Computed values

With DFT (r2SCAN), we obtain for the B(Si)–V(N) pair in sinoite (disilicon dinitride oxide) (remark: B_Si–v_N(+2) can rearrange into a lower defect; B_Si–v_N can rearrange into a lower defect) a metastable trap level Et − Ev (2+/+) of 0.41 eV.